## Ga4 La2 Sn1 Zn3 (C222), Al atom occupying a Ga lattice site (site 2 of 3), 1 out of 12
r²SCAN+SOC results
DOS near E_F (about ±0.4 eV): 0.276 states/eV per atom